DFT results

Formula; Symmetry; Method; Result
LaCu4; I4/mmm; r2SCAN meta-GGA; "avg. Bader vol. (La) 21.6 Å^3; avg. Bader vol. (Cu) 15.9 Å^3"
Ni1 Pd6 Zn1; P4/mmm; r2SCAN meta-GGA; "avg. Bader vol. (Ni) 11.1 Å^3; avg. Bader vol. (Pd) 15.3 Å^3; avg. Bader vol. (Zn) 11.2 Å^3"
Br4 Cl2 Fr2 Nb1; I4/mmm; r2SCAN+rVV10; "avg. Bader vol. (Fr) 40.6 Å^3; avg. Bader vol. (Nb) 12.9 Å^3; avg. Bader vol. (Br) 37.0 Å^3; avg. Bader vol. (Cl) 31.9 Å^3"
Cd1 F6 Li2 Ni1; R3; r2SCAN+U; "avg. Bader vol. (Li) 3.0 Å^3; avg. Bader vol. (Cd) 14.1 Å^3; avg. Bader vol. (Ni) 8.9 Å^3; avg. Bader vol. (F) 13.5 Å^3"
Li1 Np1 Rh2; P4/mmm; r2SCAN meta-GGA; "avg. Bader vol. (Li) 3.1 Å^3; avg. Bader vol. (Np) 19.1 Å^3; avg. Bader vol. (Rh) 21.1 Å^3"
Ag1 Cu1 La6; I4/mmm; r2SCAN meta-GGA; "avg. Bader vol. (La) 33.1 Å^3; avg. Bader vol. (Cu) 27.9 Å^3; avg. Bader vol. (Ag) 31.0 Å^3"
Cu1 Pt3; Cmmm; r2SCAN meta-GGA; "avg. Bader vol. (Pt) 15.8 Å^3; avg. Bader vol. (Cu) 10.4 Å^3"
Cs2 F12 Pd3 Sc1; R-3m; r2SCAN meta-GGA; "avg. Bader vol. (Cs) 40.5 Å^3; avg. Bader vol. (Pd) 13.9 Å^3; avg. Bader vol. (Sc) 8.0 Å^3; avg. Bader vol. (F) 15.4 Å^3"
chalcopyrite-type ZnSnP2; -; r2SCAN meta-GGA; "avg. Bader vol. (Zn) 14.8 Å^3; avg. Bader vol. (Sn) 21.9 Å^3; avg. Bader vol. (P) 26.9 Å^3"
Cu3 Si2 Zr1; C2/m; r2SCAN meta-GGA; "avg. Bader vol. (Zr) 14.5 Å^3; avg. Bader vol. (Cu) 12.5 Å^3; avg. Bader vol. (Si) 16.0 Å^3"
Ba3 Bi2 O7; I4/mmm; r2SCAN meta-GGA; "avg. Bader vol. (Ba) 25.1 Å^3; avg. Bader vol. (Bi) 14.1 Å^3; avg. Bader vol. (O) 15.5 Å^3"
Ag2 Hf3; I4/mmm; r2SCAN meta-GGA; "avg. Bader vol. (Hf) 19.7 Å^3; avg. Bader vol. (Ag) 20.2 Å^3"
Sb1 Sc1 Te1 Y1; R3m; r2SCAN+rVV10; "avg. Bader vol. (Y) 18.4 Å^3; avg. Bader vol. (Sc) 12.2 Å^3; avg. Bader vol. (Sb) 39.2 Å^3; avg. Bader vol. (Te) 39.9 Å^3"
Ba1 O16 Ti8; I-4; r2SCAN+U; "avg. Bader vol. (Ba) 26.6 Å^3; avg. Bader vol. (Ti) 7.1 Å^3; avg. Bader vol. (O) 13.6 Å^3"
C1 Nb1 Ta1; P3m1; r2SCAN meta-GGA; "avg. Bader vol. (Ta) 15.8 Å^3; avg. Bader vol. (Nb) 14.8 Å^3; avg. Bader vol. (C) 11.2 Å^3"
Mo1 O3; Pc; r2SCAN+rVV10; "avg. Bader vol. (Mo) 9.3 Å^3; avg. Bader vol. (O) 13.6 Å^3"